First-principles data

formula	space group	case	theory	result
Ti5Si4	P41212	-	r2SCAN, harmonic, at constant volume	CV(298 K) from r2SCAN harmonic phonons 190.8 J/(mol K)
Au5Sn:Cu (2 Cu_Au per 20 Au sites)	-	-	r2SCAN	ΔV/V on formation from the elements -4.08 %; enthalpy of formation -0.0264 eV/atom; energy relative to the lowest-energy decomposition products 0.0470 eV/atom
Pd3InSn2	Cmcm	-	r2SCAN	ΔE_hull 31 meV/atom; energy of cohesion 4.03 eV/atom; total DOS at the Fermi energy 0.44 per eV per atom; band-structure Sommerfeld coefficient γ_band 6.18 mJ/(mol K²); crystal density 9.23 g/cm³; formation energy E_f calculated with spin–orbit coupling (SOC) -0.490 eV/atom
MgCrRh14	P4/mmm	-	r2SCAN	ΔE_hull 25 meV/atom; energy of cohesion 5.17 eV/atom; total DOS at the Fermi energy 1.03 per eV per atom; band-structure Sommerfeld coefficient γ_band 39.0 mJ/(mol K²); crystal density 11.41 g/cm³
BaAu6Ga2Ge2	P-1	-	r2SCAN	ΔE_hull 124 meV/atom; energy of cohesion 3.52 eV/atom; total DOS at the Fermi energy 0.33 per eV per atom; band-structure Sommerfeld coefficient γ_band 8.6 mJ/(mol K²); crystal density 10.25 g/cm³; formation energy E_f calculated with spin–orbit coupling (SOC) -0.255 eV/atom
Nb3Ga2	P4/mbm	-	r2SCAN	CV,m at 50 K 23.0 J/(mol K); CV,m at 100 K 68.5 J/(mol K); CV,m at 200 K 105.0 J/(mol K); CV,m at 298 K 115.0 J/(mol K); CV,m at 600 K 122.5 J/(mol K); CV,m at 1000 K 124.0 J/(mol K)
(110)-oriented ScHfRhZn surface	P4mm	4.6 Å film	PBEsol+DMFT	γ 5.952 mJ/(mol K²)
MgCoAu2B	P4/mmm	-	PBEsol+DMFT	γ 23.480 mJ/(mol K²)